Calculated properties

formula; space group; case; functional; remark; result
zinc blende indium arsenide; F-43m; -; r2SCAN+rVV10; -; maximum directional lattice thermal conductivity at 300 K from the Boltzmann transport equation with r2SCAN 26.96 W/mK
CdZn₄Se₄S; I-4; temperature: 300; r2SCAN meta-GGA; -; "maximum directional lattice thermal conductivity at 300 K from the Boltzmann transport equation with r2SCAN 7.81 W/mK; average lattice thermal conductivity κL at 300 K without isotope scattering (Boltzmann transport equation, r2SCAN) 7.80 W/mK; Γ_4ph/Γ_total of heat-carrying phonons at 300 K (r2SCAN, BTE) 12.6 %; phonon MFP at 50% of cumulative κL at 300 K from the Boltzmann transport equation with r2SCAN 196.2 nm; lattice thermal conductivity along the a axis at 300 K from the Boltzmann transport equation with r2SCAN 7.81 W/mK; lattice thermal conductivity along the b axis at 300 K (BTE, r2SCAN) 7.81 W/mK"
CsSn₃BiSb₂; Pnma; temperature: 300; r2SCAN meta-GGA; -; "maximum directional lattice thermal conductivity at 300 K from the Boltzmann transport equation with r2SCAN 1.75 W/mK; average lattice thermal conductivity κL at 300 K without isotope scattering (Boltzmann transport equation, r2SCAN) 0.79 W/mK; Γ_4ph/Γ_total of heat-carrying phonons at 300 K (r2SCAN, BTE) 15.2 %; phonon MFP at 50% of cumulative κL at 300 K from the Boltzmann transport equation with r2SCAN 12.7 nm; lattice thermal conductivity along the a axis at 300 K from the Boltzmann transport equation with r2SCAN 0.41 W/mK; lattice thermal conductivity along the b axis at 300 K (BTE, r2SCAN) 1.75 W/mK"
CoZnGa2; P42/mnm; temperature: 300; r2SCAN meta-GGA; "without scattering by electrons; metallic, and in good metals electrons carry most of the heat; the lattice part leaves out scattering by electrons, so may be too high"; "maximum directional lattice thermal conductivity at 300 K from the Boltzmann transport equation with r2SCAN 2.82 W/mK; average lattice thermal conductivity κL at 300 K without isotope scattering (Boltzmann transport equation, r2SCAN) 2.58 W/mK; lattice thermal conductivity along the a axis at 300 K from the Boltzmann transport equation with r2SCAN 2.82 W/mK; lattice thermal conductivity along the b axis at 300 K (BTE, r2SCAN) 2.82 W/mK; κL along c at 300 K (r2SCAN-BTE) 2.05 W/mK"
Y4Pt4O13; Imm2; temperature: 300, grain: 50; r2SCAN meta-GGA; -; "maximum directional lattice thermal conductivity at 300 K from the Boltzmann transport equation with r2SCAN 13.26 W/mK; average lattice thermal conductivity κL at 300 K without isotope scattering (Boltzmann transport equation, r2SCAN) 12.90 W/mK; Γ_4ph/Γ_total of heat-carrying phonons at 300 K (r2SCAN, BTE) 4.0 %; phonon MFP at 50% of cumulative κL at 300 K from the Boltzmann transport equation with r2SCAN 165.8 nm; lattice thermal conductivity along the a axis at 300 K from the Boltzmann transport equation with r2SCAN 13.26 W/mK; lattice thermal conductivity along the b axis at 300 K (BTE, r2SCAN) 12.52 W/mK"
MgMn₄Be₁₀As₁₀; C2/m; temperature: 300; r2SCAN meta-GGA; without scattering by spins; "maximum directional lattice thermal conductivity at 300 K from the Boltzmann transport equation with r2SCAN 3.57 W/mK; average lattice thermal conductivity κL at 300 K without isotope scattering (Boltzmann transport equation, r2SCAN) 3.26 W/mK; lattice thermal conductivity along the a axis at 300 K from the Boltzmann transport equation with r2SCAN 3.57 W/mK; lattice thermal conductivity along the b axis at 300 K (BTE, r2SCAN) 3.38 W/mK; κL along c at 300 K (r2SCAN-BTE) 2.83 W/mK"
LaTaO4; P21/c; temperature: 300; r2SCAN meta-GGA; -; "maximum directional lattice thermal conductivity at 300 K from the Boltzmann transport equation with r2SCAN 3.19 W/mK; average lattice thermal conductivity κL at 300 K without isotope scattering (Boltzmann transport equation, r2SCAN) 2.20 W/mK; Γ_4ph/Γ_total of heat-carrying phonons at 300 K (r2SCAN, BTE) 6.8 %; phonon MFP at 50% of cumulative κL at 300 K from the Boltzmann transport equation with r2SCAN 13.4 nm; lattice thermal conductivity along the a axis at 300 K from the Boltzmann transport equation with r2SCAN 1.35 W/mK; lattice thermal conductivity along the b axis at 300 K (BTE, r2SCAN) 2.11 W/mK"
SrHfTaVCo₂RuSb₄; R3m; temperature: 300; r2SCAN meta-GGA; -; "maximum directional lattice thermal conductivity at 300 K from the Boltzmann transport equation with r2SCAN 7.81 W/mK; average lattice thermal conductivity κL at 300 K without isotope scattering (Boltzmann transport equation, r2SCAN) 6.44 W/mK; Γ_4ph/Γ_total of heat-carrying phonons at 300 K (r2SCAN, BTE) 3.9 %; phonon MFP at 50% of cumulative κL at 300 K from the Boltzmann transport equation with r2SCAN 33.8 nm; lattice thermal conductivity along the a axis at 300 K from the Boltzmann transport equation with r2SCAN 7.81 W/mK; lattice thermal conductivity along the b axis at 300 K (BTE, r2SCAN) 7.81 W/mK"